Computed values

We ran r²SCAN+U on Li4Fe2WTeO12 [P1] and found that its antiferromagnetic ordering temperature is 61 K, its magnetic transition temperature from mean-field theory (MFT) is 81 K, its Curie–Weiss θ is -27 K, its spin wave (SW) bandwidth WSW is 15 meV, its maximum magnon propagation speed is 4.1 km s⁻¹ and its smallest spin wave velocity is 3.0 km s⁻¹.

When ScRhPdPt [Pmmm] is calculated with DFT (r2SCAN), the CIELAB lightness is 78, the CIELAB red-green coordinate a* is -3, the yellowness (b*) is -6 and the CIELAB chroma is 7.

We ran DFT (r2SCAN) on triclinic YScO2(O2) [P-1, #2] (spin polarization neglected) and found that its atomic volume is 11.7 Å^3/atom.

We ran DFT (r2SCAN) on Sr5Ag2O8 [I4/mmm] and found that its Fröhlich coupling constant α for electrons is 2.25, its conduction-band polaron binding energy is 105 meV, its electron-polaron mass m_pol is 1.0 m_0, its Fröhlich coupling constant α for holes is 4.01 and its E_bind of the hole polaron is 192 meV.